Calculated properties

Calculations on rhombohedral GaInPSb (space group R3m) with PBEsol yield a ΔH_f of -0.11 eV per atom.
With r2SCAN, we obtain for La2Ni3CuSb4 (space group P-4m2) an electron occupation of the 3d subshell per copper atom of 9.7, an occupied Cu 3d band center relative to the Fermi level of -3.49 eV, an electron occupation of the 5s subshell per antimony atom of 1.6, an occupied Sb 5s band center relative to the Fermi level of -10.07 eV, an electron occupation of the 5p subshell per antimony atom of 3.6 and an occupied Sb 5p band center relative to the Fermi level of -3.76 eV.
Calculations on Ge2W2Mo3N4Te6S2 (space group P3) with HSE06 yield a calculated smallest direct gap of 1.55 eV, a calculated electronic band gap E_g with SOC included of 1.36 eV, a density ρ of 6.82 g/cm³ and an energy relative to competing phases of 10 meV per atom.
Calculations on tetragonal ScCaS₂F (space group P4/nmm) with r2SCAN yield a mean on-site interatomic force constant (IFC) for Ca of 112 N/m, a mean on-site interatomic force constant (IFC) for Sc of 132 N/m, a mean on-site interatomic force constant (IFC) for S of 107 N/m and a mean on-site interatomic force constant (IFC) for F of 102 N/m.
With r2SCAN, we obtain for UP2O8Cl (space group C2/m) an effective mass of electrons of 5.10 m_0.
Calculations on monoclinic PtZrS₄ (space group P2/m) (+2% biaxial strain in the (100) plane) with GLLB-SC yield a m_h* (harmonic average over directions) of 0.719 m_0.
With r2SCAN, we obtain for LaIr2Al9 (space group I41/amd) an imaginary part of the interband dielectric function at 3 eV of 18 and an imaginary part of the interband dielectric function at 5 eV of 11.
With r²SCAN and HSE06, we obtain for monoclinic K₃GdP₂O₈ (space group P2₁/m) an ε_inf of 2.65, an index of refraction of 1.63, a Δn of 0.042, a reflectivity below the band gap of 0.057, an electronic polarisability of 16.7 Å³ per formula unit and a largest ω_LO among the polar modes of 1129 cm-1.
With r2SCAN, we obtain for BaLaCuS3 (space group Pnma) a Pugh ratio (K/G) of 1.88, a compressional wave velocity of 4.70 km/s, a shear sound velocity of 2.62 km/s, a mean sound velocity v_m of 2.92 km/s, a θ_Debye of 302 K and a minimum phonon thermal conductivity of 0.67 W m-1 K-1.
Calculations on orthorhombic Zn₆Pd₅ (space group Immm) with r2SCAN yield an average net Bader charge per Pd atom of -0.53 e and an average net Bader charge per Zn atom of 0.44 e.
With the study of a defect in HSE06 (with r²SCAN's lattice and size correction), we obtain for Ge on Ga's site in Ga7AlP8 (space group F-43m) a donor level below the CBM (HSE06) of 0.21 eV and a deepest defect level from the nearest band edge (HSE06) of 0.21 eV.
With r2SCAN, we obtain for TiFe2Co3 (space group Cmmm) a plasma energy of 3.37 eV, an rms Fermi velocity ⟨v_F²⟩^(1/2) of 4.04 ×10⁵ m/s, an interconnect figure of merit ρλ of 19.2 ×10⁻¹⁶ Ω m², a plasma frequency along the direction where it is lowest of 3.13 eV, a largest intraband plasma frequency of 3.73 eV and a best-axis ρλ of 16.8 ×10⁻¹⁶ Ω m².
With r²SCAN0, we obtain for monoclinic Cd₂Si₂PSbAs₂ (space group C2) (+1% uniaxial strain along [010]) a calculated energy gap of 2.09 eV.
With r2SCAN, we obtain for hexagonal Dy₃Se₄O₁₂F (space group P6₃mc) an electron occupation of the 5d subshell per dysprosium atom of 1.1, a centroid of the occupied Dy 5d PDOS (E_VBM = 0) of -3.43 eV, an electron occupation of the 4p subshell per selenium atom of 2.1, a centroid of the occupied Se 4p PDOS (E_VBM = 0) of -4.64 eV, an electron occupation of the 2p subshell per oxygen atom of 4.9 and a centroid of the occupied O 2p PDOS (E_VBM = 0) of -2.45 eV.
Calculations on tetragonal Ni₃ScCa₂As₄ (space group P4̄m2) with r2SCAN yield an electron occupation of the 4p subshell per arsenic atom of 4.1 and an occupied As 4p band center relative to the Fermi level of -3.70 eV.
Calculations on CaRh3Ga2 (space group P6/mmm) with r2SCAN yield an average volume per atom of 17.1 Å^3/atom.